DFT results

Q: What does HSE06 give for a Sn-site vacancy (V_Sn) in SnCd₂GeP₄ (space group I4̄) (remark: further charges may be stable)?
A: The transition level above valence band (+2/0) is 0.46 eV and the transition level below conduction band (+2/0) is 0.94 eV.

Task: estimate the HSE06, on the structure from r²SCANh, of the electrons alone, at long wavelengths result for LuCuS2 (space group P3m1).
Answer: refractive index in HSE06 2.576 and birefringence in HSE06 0.053

Q: What does r²SCAN give for Zn₃CuLa (space group Cmcm)?
A: The colour CIELAB (L*) is 83, the colour CIELAB (a*) is 3, the colour CIELAB (b*) is 1 and the colour CIELAB (C*) is 3.

Q: What does r²SCAN+rVV10 give for KLi2Bi (space group Pmmn)?
A: The hole mass (along a) is 0.14 m_e, the hole mass (along b) is 0.76 m_e and the hole mass (along c) is 6.0 m_e.

Q: What does r²SCAN give for AlCu₃La₃ (space group Cmcm)?
A: The reflectance (450 nm) is 56 %, the reflectance (550 nm) is 65 %, the reflectance (633 nm) is 63 % and the reflectance (650 nm) is 64 %.

Task: estimate the r²SCAN+rVV10 result for In₄Ge₄O₁₃F (space group F4̄3m).
Answer: energy of formation -1.8 eV/atom

Q: What does r²SCAN+U give for V2O4F (space group Cc)?
A: The hole mass (along b) is 20 m_e and the hole mass (at 8° from a) is 27 m_e.

Q: What does r²SCAN give for alpha-magnesium pyrophosphate (space group P2₁/c)?
A: The static permittivity is 7.
When it is measured, the static permittivity is 6.1 (α, ceramic, microwave frequency).

Task: estimate the r²SCAN result for a (110) slab of Zn₃AuLa (space group Cmcm) (outermost layer Zn, subsurface 2 Zn).
Answer: work function 3.8 eV

Q: What does r²SCAN give for 6H-BaRuO3 (space group P63/mmc)?
A: The permittivity at 633 nm (ε1) is 3.4 and the permittivity at 633 nm (ε2) is 1.2.

Task: estimate the HSE06 result for a F-on-Se substitution (F_Se) in HgCu₂GeSe₂S₂ (space group C2).
Answer: transition level above valence band (+1/0) 0.76 eV and transition level below conduction band (+1/0) 0.00 eV

Q: What does r²SCAN+rVV10 give for TcTl₂I₄Br₂ (space group C2/m)?
A: The hole mass (along b) is 0.53 m_e and the hole mass (along c) is 0.76 m_e.

Q: What does r²SCAN give for YPdSi2 (space group Pnma)?
A: The field gradient Vzz (Y) is 2.15 ×10²¹ V/m², the field gradient's asymmetry (Y) is 0.09, the field gradient Vzz (Pd) is 2.30 ×10²¹ V/m², the field gradient's asymmetry (Pd) is 0.19, the quadrupole coupling size (Pd) is 36.8 MHz and the highest NQR line (Pd) is 11.0 MHz.

Q: What does r²SCAN+rVV10 give for C₂₀H₂₄CoN₁₄O₄ (space group P1̄)?
A: The bulk modulus is 18 GPa.

Task: estimate the PBEsol result for chalcopyrite silver aluminum sulfide (ε_biax = +1.2% in the (110) plane).
Answer: lowest optical phonon at the zone centre (negative if imaginary) 36.74 cm⁻¹

Q: What does r²SCAN+rVV10 give for CrAsS₃ (space group P1̄)?
A: The density is 3.73 g/cm³, the energy above competing phases is 71 meV/atom and the cohesive energy is 3.75 eV/atom.